| Compound | Symmetry | System | Functional | Remark | Result |
|---|---|---|---|---|---|
| magnesiochromite (magnesium chromite) | - | - | optB88-vdW | in its own antiferromagnetic order | magnetization M 0.00 μ_B/atom |
| BeAl$_{2}$O$_{4}$(010) (Pnma) with a BaPd(010) (Cmcm) overlayer | - | - | r²SCAN+rVV10 | - | shortest interatomic distance across the interface 2.49 Å; interface dipole barrier -1.19 eV |
| Hf$_{2}$TeS$_{6}$ | C2/m | P on the S site, 4i site, fractional coordinates 0.49, 0, 0.74, growth regime where this defect forms most readily | r²SCAN+rVV10 with HSE06 band edges | further charges may be stable | formation energy for E$_{F}$ in the middle of the band gap 1.66 eV |
| ScAgCa$_{2}$Se$_{4}$ | P2/m | - | DFT (r2SCAN) | - | E$_{hull}$ 75 meV per atom; cohesive energy of the solid 4.37 eV/atom; density ρ 4.77 g cm⁻³ |
| wurtzite-stannite Cu2HgGeS4 | Pmn21 | S vacancy, site 2a at 0 0.34 0.09 | hybrid DFT (HSE06) | - | (0/1-) charge transition level above the VBM 1.15 eV; (0/1-) charge transition level below the CBM 0.03 eV |
| C-type gadolinium oxide | - | T = 300 K | DFT (r2SCAN) | - | frequency below which phonons contribute 50% of κ$_{L}$ 46 cm^-1; frequency below which phonons contribute 90% of κ$_{L}$ 108 cm^-1 |
| WC-type NbN | P-6m2 | dilute Si solute | DFT (r2SCAN) | it replaces Nb | heat of solution ΔH$_{sol}$ at the solubility limit 4.24 eV |
| Ba$_{3}$B$_{6}$O$_{13}$H$_{2}$ | Pc | - | DFT (r2SCAN) | - | √⟨u²⟩ per Cartesian component for Ba at 0 K 0.038 Å; √⟨u²⟩ per Cartesian component for H at 0 K 0.123 Å; √⟨u²⟩ per Cartesian component for B at 0 K 0.052 Å; √⟨u²⟩ per Cartesian component for O at 0 K 0.058 Å |